First-principles data

monoclinic Ca2HfRuO6 (space group #14) was studied in PBEsol+U, where its low-frequency dielectric constant equals 22.1.

Within r2SCAN, Al2(SeO3)3 (space group P63/m) (at 300 K) is found to have a 50% quantile of the κ_L-weighted phonon frequency distribution of 55 cm⁻¹ and a 90% quantile of the κ_L-weighted phonon frequency distribution of 120 cm⁻¹.

The Ti 2p3/2 core level of tetragonal magnesium orthotitanate was studied in HSE06, where its E_B measured from E_VBM equals 455.16 eV.

tetragonal Ti6ZnAl (space group #123) was studied in r2SCAN, where its free-carrier plasma frequency equals 2.55 eV, its Fermi-surface rms average of v_F equals 2.18 ×10⁵ m/s, its ρ·λ equals 17.6 ×10⁻¹⁶ Ω m², its lowest Drude plasma frequency equals 2.48 eV, its ħω_p (max) equals 2.68 eV and its figure of merit ρλ along the optimal transport axis equals 15.8 ×10⁻¹⁶ Ω m².

Within r2SCAN, orthorhombic MgPd2Si2 (space group #69) is found to have an EFG tensor eigenvalue V_zz for Mg of 0.36 ×10²¹ V/m², a quadrupole asymmetry parameter for magnesium of 0.88, an absolute value of eQV_zz/h at the magnesium nucleus of 1.71 MHz, a highest Mg NQR frequency of 0.461 MHz, an EFG tensor eigenvalue V_zz for Pd of -3.09 ×10²¹ V/m² and a quadrupole asymmetry parameter for palladium of 0.01.

Substitutional Ce on the Li site (Ce(Li)) in trigonal lithium niobate (in the growth that favours it most) was studied in r2SCAN with HSE06 band edges (remark: further charges may be stable), where its defect formation energy of the +4 charge state for E_F at the valence band edge equals -9.11 eV, its defect formation energy of the +3 charge state for E_F at the valence band edge equals -9.34 eV and its defect formation energy of the +2 charge state for E_F at the valence band edge equals -6.16 eV.

W3Te (space group P4/nmm) was studied in r2SCAN, where its mean atomic volume equals 19.3 Å³/atom.

tetragonal Ta2AlO6 (space group #136) was studied in r2SCAN+rVV10, where its formation energy from the elements equals -3.10 eV/atom.